According to r2SCAN, hexagonal NaBaAlWO6 (P6_3mc, hexagonal) has a bulk elastic modulus of 122 GPa.

According to r²SCAN with HSE06 band edges, a N substitutional on O (N_O) in zinc aluminate spinel (Fd-3m, cubic) has a PL FWHM (300 K, electron capture, initial charge 0) of 0.79 eV.

According to r²SCAN+rVV10 shifted to the HSE06 gap, monoclinic C9H11BrN2O4 (P2_1, monoclinic) has a direct absorption onset at α = 1 μm⁻¹ of 4.07 eV, a calculated offset of the absorption onset above the band gap of 0.01 eV, a direct absorption onset at α = 10 μm⁻¹ of 4.10 eV, a linear absorption coefficient (direct transitions, 589 nm) of 0.00 per μm and a theoretical maximum power conversion efficiency of a 0.5 μm thick solar cell from direct absorption of 0.0 %.

At the PBEsol level, Ta4ReWCr2 (Pmm2) shows a N(E) within ~0.4 eV of EF of 0.722 states/eV per atom and a maximum zone-centre vibrational frequency of the computational cell of 274.5 cm⁻¹.

According to PBEsol, the (100) surface of Cd3Zn2S3Te2 (I-4m2) (6.3 Å film) has a surface electron affinity of 4.1 eV.

According to r²SCAN+rVV10, the tetragonal PdSe (001)/tetragonal InGaAs2 (001) [zincblende (100)] interface has a minimum distance across the interface d_min of 2.41 Å and an interfacial dipole of 0.90 eV.

According to r2SCAN, Fe4RuAl5 (P4/mmm) has a plasma frequency ωp of 2.84 eV, an rms band velocity at the Fermi level of 3.38 ×10⁵ m/s, a ρλ of 22.0 ×10⁻¹⁶ Ω m², a ħω_p,min of 2.77 eV, a maximum plasma energy ħω_p of 2.88 eV and a figure of merit ρλ along the optimal transport axis of 20.3 ×10⁻¹⁶ Ω m².

According to r2SCAN, the (01-12) facet of rhombohedral Zr5In2C3 (R-3m, rhombohedral) (In termination above Zr, Zr, C and ZrC) has an In surface-atom displacement along the outward normal, referenced to the slab center of -0.19 Å.

At the r²SCAN+SOC level, holes in tetragonal Cu2MoSe4 (I-42m, tetragonal) (remark: The undoped crystal's own electrons and holes change the coefficient by 10 μV/K or more up to 10¹⁸ per cm³ at 900 K, and the second set's often at heavier doping and lower temperature too. Those values hang on the gap, and on giving electrons and holes the same relaxation time. r2SCAN usually makes a gap too narrow. HSE06 gives these bands a gap of 1.51 eV) shows a peak thermoelectric power factor per relaxation time at room temperature of 13 ×10¹⁰ W/(m K² s), a peak thermoelectric power factor per relaxation time at 600 K of 33 ×10¹⁰ W/(m K² s) and a peak thermoelectric power factor per relaxation time at 900 K of 49 ×10¹⁰ W/(m K² s).

At the r2SCAN level, monoclinic Er3Pd7P4 (C2/m, monoclinic) shows a plasma frequency ωp of 2.58 eV, an rms band velocity at the Fermi level of 2.76 ×10⁵ m/s, a ρλ of 22.7 ×10⁻¹⁶ Ω m², a ħω_p,min of 2.14 eV, a maximum plasma energy ħω_p of 2.93 eV and a figure of merit ρλ along the optimal transport axis of 18.3 ×10⁻¹⁶ Ω m².

At the r²SCAN+rVV10 level, CsKHgCl4 (P21/m) shows an energy above the convex hull of 37 meV atom⁻¹, a cohesive energy (E_coh) of 2.79 eV atom⁻¹, a ρ of 3.74 g/cm3 and a ΔHf (incl. SOC) of -1.690 eV atom⁻¹.

According to HSE06, with r²SCAN's spin-orbit correction, rhombohedral gallium monosulfide (GaS) (R-3m, rhombohedral) has a calculated absorber energy bandgap (Eg) in the photodiode of 2.41 eV.

At the r²SCAN+rVV10 level, triclinic Gd6CoCl10 (P-1, triclinic) shows a net magnetic moment μ of 0.0 μB per atom.

At the PET-OMAD-S (machine-learned potential) level, orthorhombic HfCoGe (Pnma, orthorhombic) (+1% uniaxial strain along [010]) shows a cell volume per atom of 15 Å3/atom.

At the r²SCAN shifted to the HSE06 gap level, K3HoV2O8 (P-3m1) shows a refractive index for 589 nm light polarised normal to the c axis of 1.84 and a nc(589 nm) of 1.91.

According to r²SCAN+rVV10, K2Tl3AgBr6 (C2/m) has a barycentre of the filled part of the Ag 4d band referenced to the valence band edge Ev of -2.00 eV, a 4p orbital population per Br atom (occupied states) of 5.5 and a barycentre of the filled part of the Br 4p band referenced to the valence band edge Ev of -1.97 eV.

At the r2SCAN level, hexagonal SrNbGe3 (P6_3/mmc, hexagonal) shows a reflectance at a wavelength of 450 nm of 49 %, a reflectance at a wavelength of 550 nm of 47 %, a reflectance at a wavelength of 633 nm of 53 % and a reflectance at a wavelength of 650 nm of 53 %.

At the r²SCAN+rVV10 level, tetragonal La4GeS3 (I4/mmm, tetragonal) shows an elastic stiffness C11 of 186 GPa, an elastic stiffness C12 of 23.3 GPa, an elastic stiffness C13 of 23.0 GPa, an elastic stiffness C33 of 189 GPa, an elastic stiffness C44 of 28.4 GPa and an elastic stiffness C66 of 30.0 GPa.

According to r²SCAN+rVV10, trigonal tin sesquiselenide (Sn2Se3) (P-3m1, trigonal) has a cell volume per atom of 26 Å3/atom.

According to r2SCAN, the (112) facet of tetragonal vanadium diboride (VB2) (I4_1/amd, tetragonal) has a surface formation energy of 2.1 J/m².

According to r2SCAN, tetragonal MnFeSn4 (I4/mcm, tetragonal) has a principal component of the electric field gradient at the tin site of -10.5 ×10²¹ V/m² and a ηQ(Sn) of 0.39.

At the r2SCAN level, CaAl2As2O7 (R32) (at 600 K) shows a wavenumber below which vibrational modes carry 50% of the heat current of 71 cm⁻¹ and a wavenumber below which vibrational modes carry 90% of the heat current of 183 cm⁻¹.

At the r²SCAN+rVV10 level, monoclinic BaAs2P (C2/m, monoclinic) shows an energy offset between the first and second valence bands of 0.53 eV.

According to HSE06, BiNiO(AsO4) (P-1) has an ε∞ of 4.12, an index of refraction of 2.03, a birefringence magnitude of 0.095, an optical reflectivity at photon energies below Eg of 0.116 and an electronic contribution to the polarizability of 12.7 Å³ per formula unit.